Computed values

| crystal | space group | method | volume [Å³ per atom] |
|---|---|---|---|
| KGaS2 | I-42d | LDA | 24 |
| rhombohedral Y₂MgSiO₆ | No. 148 | r2SCAN | 10 |